Calculated properties

- ordered Li₂Se₀.₅S₀.₅ (P4/mmm): PBEsol+D3 (remark: doubtful: it includes the strain energy of another functional's geometry) mixing enthalpy with respect to Fm3̄m Li₂S and Fm3̄m Li₂Se 6.765 meV atom⁻¹